Simulation summary

| Formula | Space group | System | Method | Cubic anharmonic force as a percentage of the harmonic force at classical thermal displacements | Percentage share of four-phonon interactions in the scattering of heat-conducting phonons | off-diagonal contribution to lattice thermal conductivity in percent |
|---|---|---|---|---|---|---|
| Zn3Ga2Se6 | R3, no. 146 | for T = 600 K | r²SCAN | 28 | 14 | 6 |